First-principles data

According to HSE06+D3, UTiO5 (Pbcm) has a theoretical smallest valence-to-conduction band separation at the same k-point of 2.74 eV, a mass density of 6.72 g/cm3 and a decomposition energy (negative if stable) of 158 meV atom⁻¹.
According to DFT-r2SCAN, NbIO₆ (#148) has a theoretical smallest valence-to-conduction band separation at the same k-point of 2.53 eV.
At the HSE06+D3 level, KLiNb₂O₆ (#99) shows a theoretical smallest valence-to-conduction band separation at the same k-point of 3.35 eV, a mass density of 4.39 g/cm3 and a decomposition energy (negative if stable) of 53 meV atom⁻¹.
According to DFT-HSE06, NSF₃ (#186) has a theoretical smallest valence-to-conduction band separation at the same k-point of 6.49 eV.
At the DFT-HSE06 level, Na₂SrSn (#216) shows a theoretical smallest valence-to-conduction band separation at the same k-point of 0.61 eV.
According to DFT-HSE06, LuAuSe₂ (#13) has a theoretical smallest valence-to-conduction band separation at the same k-point of 2.36 eV.
According to DFT-r2SCAN, gadolinium oxyhydroxide (#62) has a theoretical smallest valence-to-conduction band separation at the same k-point of 4.63 eV.
At the DFT-HSE06 level, tellurium diiodide (#14) shows a theoretical smallest valence-to-conduction band separation at the same k-point of 1.47 eV.